BaSrO2 (space group R-3m), electrons
functional: HSE06 + spin-orbit coupling
S at carrier concentration 1e+18 cm⁻³ and T = 300 K: -517 μV K⁻¹
S at carrier concentration 1e+19 cm⁻³ and T = 300 K: -320 μV K⁻¹
S at carrier concentration 1e+20 cm⁻³ and T = 300 K: -141 μV K⁻¹
S at carrier concentration 1e+21 cm⁻³ and T = 300 K: -36 μV K⁻¹

AgSnF₅ (space group C2/c), positive charge carriers (holes)
functional: HSE06 + spin-orbit coupling
remark: The holes are so heavy that they may hop rather than move in bands, which the calculation assumes
S at carrier concentration 1e+18 cm⁻³ and T = 300 K: 784 μV K⁻¹
S at carrier concentration 1e+19 cm⁻³ and T = 300 K: 586 μV K⁻¹
S at carrier concentration 1e+20 cm⁻³ and T = 300 K: 388 μV K⁻¹
S at carrier concentration 1e+21 cm⁻³ and T = 300 K: 196 μV K⁻¹

orthorhombic Ta₃N₅, conduction electrons
functional: HSE06 + spin-orbit coupling
S at carrier concentration 1e+18 cm⁻³ and T = 300 K: -473 μV K⁻¹
S at carrier concentration 1e+19 cm⁻³ and T = 300 K: -279 μV K⁻¹
S at carrier concentration 1e+20 cm⁻³ and T = 300 K: -115 μV K⁻¹
S at carrier concentration 1e+21 cm⁻³ and T = 300 K: -31 μV K⁻¹

LaAgSnTe₃ (space group P2₁/m), positive charge carriers (holes)
functional: HSE06 + spin-orbit coupling
S at carrier concentration 1e+18 cm⁻³ and T = 300 K: 386 μV K⁻¹
S at carrier concentration 1e+19 cm⁻³ and T = 300 K: 194 μV K⁻¹
S at carrier concentration 1e+20 cm⁻³ and T = 300 K: 62 μV K⁻¹

Ti₃O₃N₂ (space group Cmcm), conduction electrons
functional: r²SCAN + spin-orbit coupling
S at carrier concentration 1e+18 cm⁻³ and T = 300 K: -569 μV K⁻¹
S at carrier concentration 1e+19 cm⁻³ and T = 300 K: -372 μV K⁻¹
S at carrier concentration 1e+20 cm⁻³ and T = 300 K: -193 μV K⁻¹
S at carrier concentration 1e+21 cm⁻³ and T = 300 K: -66 μV K⁻¹

CaTiTeO₆ (space group P312), positive charge carriers (holes)
functional: HSE06 + spin-orbit coupling
remark: The holes are so heavy that they may hop rather than move in bands, which the calculation assumes
S at carrier concentration 1e+18 cm⁻³ and T = 300 K: 787 μV K⁻¹
S at carrier concentration 1e+19 cm⁻³ and T = 300 K: 588 μV K⁻¹
S at carrier concentration 1e+20 cm⁻³ and T = 300 K: 390 μV K⁻¹
S at carrier concentration 1e+21 cm⁻³ and T = 300 K: 192 μV K⁻¹

TiSn₄O₁₀ (space group P-1), positive charge carriers (holes)
functional: HSE06 + spin-orbit coupling
S at carrier concentration 1e+18 cm⁻³ and T = 300 K: 546 μV K⁻¹
S at carrier concentration 1e+19 cm⁻³ and T = 300 K: 350 μV K⁻¹
S at carrier concentration 1e+20 cm⁻³ and T = 300 K: 165 μV K⁻¹
S at carrier concentration 1e+21 cm⁻³ and T = 300 K: 54 μV K⁻¹

K₄PbO₄ (space group P-1), positive charge carriers (holes)
functional: r²SCAN + spin-orbit coupling
remark: The holes are so heavy that they may hop rather than move in bands, which the calculation assumes
S at carrier concentration 1e+18 cm⁻³ and T = 300 K: 814 μV K⁻¹
S at carrier concentration 1e+19 cm⁻³ and T = 300 K: 616 μV K⁻¹
S at carrier concentration 1e+20 cm⁻³ and T = 300 K: 418 μV K⁻¹
S at carrier concentration 1e+21 cm⁻³ and T = 300 K: 222 μV K⁻¹

CsCdAuS₂ (space group Cmme), conduction electrons
functional: r²SCAN + spin-orbit coupling
S at carrier concentration 1e+18 cm⁻³ and T = 300 K: -469 μV K⁻¹
S at carrier concentration 1e+19 cm⁻³ and T = 300 K: -276 μV K⁻¹
S at carrier concentration 1e+20 cm⁻³ and T = 300 K: -109 μV K⁻¹
S at carrier concentration 1e+21 cm⁻³ and T = 300 K: -28 μV K⁻¹

ordered Mg₀.₅Hg₀.₂₅Cd₀.₂₅Se (space group I-42m), positive charge carriers (holes)
functional: r²SCAN + spin-orbit coupling
S at carrier concentration 1e+18 cm⁻³ and T = 300 K: 512 μV K⁻¹
S at carrier concentration 1e+19 cm⁻³ and T = 300 K: 323 μV K⁻¹
S at carrier concentration 1e+20 cm⁻³ and T = 300 K: 167 μV K⁻¹
S at carrier concentration 1e+21 cm⁻³ and T = 300 K: 62 μV K⁻¹

BaAu₂GeTe₄ (space group I222), conduction electrons
functional: r²SCAN + spin-orbit coupling
remark: The undoped crystal's own electrons and holes change the coefficient by 10 μV/K or more up to 10¹⁹ per cm³ at 300 K, up to 10²⁰ at 600 K and up to 10²⁰ at 900 K, and the second set's often at heavier doping and lower temperature too. Those values, of which some even have their sign reversed, hang on the overlap, and on giving electrons and holes the same relaxation time. r2SCAN can close a real gap. HSE06 gives these bands a gap of 0.11 eV
S at carrier concentration 1e+18 cm⁻³ and T = 300 K: 3 μV K⁻¹
S at carrier concentration 1e+19 cm⁻³ and T = 300 K: -16 μV K⁻¹
S at carrier concentration 1e+20 cm⁻³ and T = 300 K: -58 μV K⁻¹
S at carrier concentration 1e+21 cm⁻³ and T = 300 K: -35 μV K⁻¹

BaW2TeO9 (space group P21), electrons
functional: r²SCAN + spin-orbit coupling
S at carrier concentration 1e+18 cm⁻³ and T = 300 K: -733 μV K⁻¹
S at carrier concentration 1e+19 cm⁻³ and T = 300 K: -534 μV K⁻¹
S at carrier concentration 1e+20 cm⁻³ and T = 300 K: -338 μV K⁻¹
S at carrier concentration 1e+21 cm⁻³ and T = 300 K: -149 μV K⁻¹

half-Heusler ScPdSb, positive charge carriers (holes)
functional: r²SCAN + spin-orbit coupling
remark: The undoped crystal's own electrons and holes change the coefficient by 10 μV/K or more up to 10¹⁸ per cm³ at 300 K, up to 10¹⁹ at 600 K and up to 10²⁰ at 900 K, and the second set's often at heavier doping and lower temperature too. Those values hang on the gap, and on giving electrons and holes the same relaxation time. HSE06 gives these bands a gap of 0.40 eV
S at carrier concentration 1e+18 cm⁻³ and T = 300 K: 418 μV K⁻¹
S at carrier concentration 1e+19 cm⁻³ and T = 300 K: 252 μV K⁻¹
S at carrier concentration 1e+20 cm⁻³ and T = 300 K: 100 μV K⁻¹
S at carrier concentration 1e+21 cm⁻³ and T = 300 K: 32 μV K⁻¹

RbLi₂(NH₂)₃ (space group Cmcm), conduction electrons
functional: r²SCAN + spin-orbit coupling
S at carrier concentration 1e+18 cm⁻³ and T = 300 K: -401 μV K⁻¹
S at carrier concentration 1e+19 cm⁻³ and T = 300 K: -211 μV K⁻¹
S at carrier concentration 1e+20 cm⁻³ and T = 300 K: -68 μV K⁻¹

scheelite CaWO₄, positive charge carriers (holes)
functional: HSE06 + spin-orbit coupling
S at carrier concentration 1e+18 cm⁻³ and T = 300 K: 696 μV K⁻¹
S at carrier concentration 1e+19 cm⁻³ and T = 300 K: 499 μV K⁻¹
S at carrier concentration 1e+20 cm⁻³ and T = 300 K: 310 μV K⁻¹
S at carrier concentration 1e+21 cm⁻³ and T = 300 K: 159 μV K⁻¹

Ca₃Zr₂O₇ (space group Cmcm), positive charge carriers (holes)
functional: r²SCAN + spin-orbit coupling
S at carrier concentration 1e+18 cm⁻³ and T = 300 K: 672 μV K⁻¹
S at carrier concentration 1e+19 cm⁻³ and T = 300 K: 475 μV K⁻¹
S at carrier concentration 1e+20 cm⁻³ and T = 300 K: 284 μV K⁻¹
S at carrier concentration 1e+21 cm⁻³ and T = 300 K: 122 μV K⁻¹

LaP7 (space group P21/c), electrons
functional: r²SCAN + spin-orbit coupling
remark: The undoped crystal's own electrons and holes change the coefficient by 10 μV/K or more up to 10¹⁸ per cm³ at 900 K, and the second set's often at heavier doping and lower temperature too. Those values hang on the gap, and on giving electrons and holes the same relaxation time. r2SCAN usually makes a gap too narrow. HSE06 gives these bands a gap of 1.43 eV
S at carrier concentration 1e+18 cm⁻³ and T = 300 K: -552 μV K⁻¹
S at carrier concentration 1e+19 cm⁻³ and T = 300 K: -354 μV K⁻¹
S at carrier concentration 1e+20 cm⁻³ and T = 300 K: -163 μV K⁻¹
S at carrier concentration 1e+21 cm⁻³ and T = 300 K: -45 μV K⁻¹

hexagonal Rb₃Bi, positive charge carriers (holes)
functional: HSE06 + spin-orbit coupling
S at carrier concentration 1e+18 cm⁻³ and T = 300 K: -47 μV K⁻¹
S at carrier concentration 1e+19 cm⁻³ and T = 300 K: -26 μV K⁻¹
S at carrier concentration 1e+20 cm⁻³ and T = 300 K: 150 μV K⁻¹
S at carrier concentration 1e+21 cm⁻³ and T = 300 K: 147 μV K⁻¹

K₂SbF₅ (space group Cmcm), positive charge carriers (holes)
functional: HSE06 + spin-orbit coupling
remark: The holes are so heavy that they may hop rather than move in bands, which the calculation assumes
S at carrier concentration 1e+18 cm⁻³ and T = 300 K: 750 μV K⁻¹
S at carrier concentration 1e+19 cm⁻³ and T = 300 K: 551 μV K⁻¹
S at carrier concentration 1e+20 cm⁻³ and T = 300 K: 353 μV K⁻¹
S at carrier concentration 1e+21 cm⁻³ and T = 300 K: 154 μV K⁻¹

ThSe3 (space group P21/m), holes
functional: HSE06 + spin-orbit coupling
S at carrier concentration 1e+18 cm⁻³ and T = 300 K: 680 μV K⁻¹
S at carrier concentration 1e+19 cm⁻³ and T = 300 K: 482 μV K⁻¹
S at carrier concentration 1e+20 cm⁻³ and T = 300 K: 284 μV K⁻¹
S at carrier concentration 1e+21 cm⁻³ and T = 300 K: 94 μV K⁻¹

NaMgSb (space group P4/nmm), positive charge carriers (holes)
functional: r²SCAN + spin-orbit coupling
S at carrier concentration 1e+18 cm⁻³ and T = 300 K: 436 μV K⁻¹
S at carrier concentration 1e+19 cm⁻³ and T = 300 K: 257 μV K⁻¹
S at carrier concentration 1e+20 cm⁻³ and T = 300 K: 148 μV K⁻¹
S at carrier concentration 1e+21 cm⁻³ and T = 300 K: 58 μV K⁻¹

Ag₃PSe₄ (space group I-42m), positive charge carriers (holes)
functional: HSE06 + spin-orbit coupling
S at carrier concentration 1e+18 cm⁻³ and T = 300 K: 665 μV K⁻¹
S at carrier concentration 1e+19 cm⁻³ and T = 300 K: 468 μV K⁻¹
S at carrier concentration 1e+20 cm⁻³ and T = 300 K: 277 μV K⁻¹
S at carrier concentration 1e+21 cm⁻³ and T = 300 K: 115 μV K⁻¹

BaH₂ (space group P6₃/mmc), positive charge carriers (holes)
functional: r²SCAN + spin-orbit coupling
S at carrier concentration 1e+18 cm⁻³ and T = 300 K: 448 μV K⁻¹
S at carrier concentration 1e+19 cm⁻³ and T = 300 K: 253 μV K⁻¹
S at carrier concentration 1e+20 cm⁻³ and T = 300 K: 84 μV K⁻¹
S at carrier concentration 1e+21 cm⁻³ and T = 300 K: 27 μV K⁻¹

Ta₂PdSe₂S₄ (space group C2/m), positive charge carriers (holes)
functional: r²SCAN + spin-orbit coupling
remark: The undoped crystal's own electrons and holes change the coefficient by 10 μV/K or more up to 10²⁰ per cm³ at 300 K, up to 10²⁰ at 600 K and up to 10²¹ at 900 K, and the second set's often at heavier doping and lower temperature too. Those values, of which some even have their sign reversed, hang on the overlap, and on giving electrons and holes the same relaxation time. r2SCAN can close a real gap. HSE06 gives these bands no gap
S at carrier concentration 1e+18 cm⁻³ and T = 300 K: -20 μV K⁻¹
S at carrier concentration 1e+19 cm⁻³ and T = 300 K: -20 μV K⁻¹
S at carrier concentration 1e+20 cm⁻³ and T = 300 K: -20 μV K⁻¹
S at carrier concentration 1e+21 cm⁻³ and T = 300 K: 3 μV K⁻¹